DFT-HSE06 run on Mg3Co2Cu in Cmmm finished: volume of the unit cell = 166.7 Å³, number of formula units Z = 2
MACE-MPA-0 (machine-learned potential) run on NaCa2Ga4 in Immm (remark: doubtful: it relaxed to a cell whose proportions differ from the given one's by over 8%) finished: cell volume V = 330.4 Å³, number of formula units Z = 2
PET-OMat-S (machine-learned potential) run on AgB in R-3m finished: volume of the unit cell (hexagonal axes) = 147.6 Å³, number of atoms in the cell = 12
HSE03+SOC run on Au2PdSn4 in R-3m finished: unit cell volume (hexagonal axes) = 480.7 Å³, number of atoms in the cell = 21
r²SCAN+D3(BJ) run on Au2HgSiTe4 in I-42m finished: volume of the unit cell = 486.0 Å³, number of atoms in the cell = 16
HSE12s run on L12 HfIr3 finished: cell volume = 60.37 Å³, number of atoms in the cell = 4
DFT-r2SCAN run on MgPd6As2 in C2/m finished: unit cell volume (18 atoms) = 276.5 Å³
vdW-DF2 run on VReFe4 in F-43m (remark: doubtful) finished: cell volume V (Z = 4) = 300.3 Å³
DFT-r2SCAN run on DyThNi4 in Pmmm finished: cell volume (6 atoms) = 104.8 Å³
DFT-r2SCAN run on Cu2ZnSiSe2S2 in Pc finished: unit-cell volume = 311.8 Å³, number of atoms in the cell = 16, volume per atom = 19.49 Å³
EAM (force field) run on Fe3Co3NiPd2 in P31m finished: unit cell volume = 110.0 Å³, number of atoms in the cell = 9
DFT-r2SCAN run on Al6C3N2 in R-3m finished: cell volume (hexagonal axes) = 369.6 Å³, number of formula units Z = 3
DFT-PBE run on MgAl3 in Cmmm finished: unit cell volume (Z = 2) = 142.9 Å³
DFT-PBEsol run on Cs2SrGe2Se2S2 in C2/m finished: volume of the unit cell = 535.8 Å³, number of atoms in the cell = 18
DFT-r2SCAN run on SrRu2O4 in I41/amd finished: conventional cell volume (28 atoms) = 345.2 Å³
DFT-PBEsol run on Ba2AgMg4Al3 in P-4m2 finished: unit-cell volume = 266.6 Å³, number of formula units Z = 1
DFT-r2SCAN run on LiBaLuS3 in Cmcm finished: unit cell volume (Z = 4) = 549.4 Å³
non-SCC DFTB (tight binding) run on SiO2 in C2/m finished: unit cell volume = 207.6 Å³, number of formula units Z = 8, volume per atom = 8.651 Å³
HSE06+D3(BJ) run on C10H2I2O2S2 in P21/c finished: unit-cell volume (Z = 2) = 578.6 Å³
r²SCAN+rVV10 run on HfPtGe in Pnma finished: volume of the conventional unit cell (Z = 4) = 199.5 Å³
PET-OMAD-S (machine-learned potential) run on GeSi3 in P-4m2 finished: unit-cell volume (4 atoms) = 82.40 Å³
DFT-r2SCAN run on FeGe2As in I212121 finished: unit cell volume (16 atoms) = 347.4 Å³
r²SCAN+U run on Cu3TiO4 in Pnnm finished: unit-cell volume = 187.5 Å³, number of formula units Z = 2, volume per atom = 11.72 Å³
DFT (LDA) run on PbMoF6 in Fm-3m finished: unit cell volume (32 atoms) = 656.9 Å³, volume per atom = 20.53 Å³